At the PBEsol level, BaPdO3 in No. 12 shows a conventional cell volume (Z = 4) of 292.4 Å³. According to MACE-MPA-0 (machine-learned potential), Pb2ZrSnO6 in No. 99 has a conventional cell volume (10 atoms) of 147.1 Å³. At the r²SCAN level, Mg3Au2Zn in Cmmm shows a conventional cell volume of 209.2 Å³ and a number of formula units Z of 2. According to r²SCAN, Al2GeTe in I-42d has a conventional cell volume (Z = 4) of 428.2 Å³. According to r²SCAN, Sc3RhN in No. 129 has a conventional cell volume (Z = 4) of 320.8 Å³. At the SevenNet-0 (machine-learned potential) level, Fe6Co2NiSi3 in No. 44 shows a conventional cell volume (Z = 2) of 265.9 Å³. According to r2SCAN+rVV10, La4Y3S8 in No. 12 has a conventional cell volume of 741.0 Å³ and a number of atoms in the cell of 30. According to PET-OMAD-S (machine-learned potential), CSi7 in No. 160 has a conventional cell volume (hexagonal axes, 24 atoms) of 418.7 Å³. At the r2SCAN+rVV10 level, SrCaBi4 in No. 6 shows a conventional cell volume of 191.8 Å³, a number of formula units Z of 1 and a volume per atom of 31.97 Å³. At the vdW-DF-cx level, GaBNAs in No. 187 shows a conventional cell volume of 65.96 Å³, a number of atoms in the cell of 4 and a volume per atom of 16.49 Å³. According to r²SCAN, Ru5Pt in P-6m2 has a conventional cell volume of 82.87 Å³, a number of formula units Z of 1 and a volume per atom of 13.81 Å³. According to PBEsol, NbSb2 in No. 12 has a conventional cell volume (12 atoms) of 266.0 Å³. At the r²SCAN level, Ba2AsI in No. 166 shows a conventional cell volume (hexagonal axes) of 506.4 Å³ and a number of formula units Z of 3. According to PW91, BaPI in No. 9 has a conventional cell volume of 443.1 Å³, a number of atoms in the cell of 12 and a volume per atom of 36.92 Å³. According to r2SCAN+U, LTO La2NiO4 has a conventional cell volume (28 atoms) of 382.2 Å³. According to PBEsol, Rb2In2Br3F3 in No. 160 has a conventional cell volume (hexagonal axes) of 811.3 Å³ and a number of atoms in the cell of 30.